Calculated properties

Crystal; Space group; Method; Lightness in the CIE L*a*b* color space; Color coordinate a*; CIELAB yellow-blue coordinate b*; C*ab
orthorhombic scandium tin sulfide Sc4SnS2; Cmcm, #63; DFT (r2SCAN); 71; 4; 1; 4
La2Rh4CuGa3; P-4m2; DFT (r2SCAN); 80; -1; 5; 5
Ta2C; Pnnm; DFT (r2SCAN); 75; 2; 1; 2
tetragonal BaMgRhGa2 intermetallic; P4/mmm, #123; DFT (r2SCAN); 73; 1; -6; 6
tetragonal tantalum antimonide TaSb; P4/nmm, #129; r²SCAN+rVV10; 79; -3; 3; 4
orthorhombic calcium platinum silicide Ca2PtSi3; Fmmm, #69; DFT (r2SCAN); 69; -3; 0.00; 3
tetragonal calcium ruthenium antimonide CaRuSb2; P4/nmm, #129; DFT (r2SCAN); 78; -1; 4; 4
orthorhombic Sc6IrAl5 intermetallic; Cmmm, #65; DFT (r2SCAN); 80; 1; 4; 4
orthorhombic SrCa5Mg6 intermetallic; Cmmm, #65; DFT (r2SCAN); 81; -2; -1; 2
tetragonal yttrium sulfide Y3S4; I4/mmm, #139; DFT (r2SCAN); 42; -1; -11; 11
rhombohedral ordered Mg1.5Zn3.5Ag; R-3m, #166; DFT (r2SCAN); 89; -1; -1; 1
orthorhombic Zr3TaNi2 intermetallic; Fmm2, #42; DFT (r2SCAN); 83; -1; 7; 7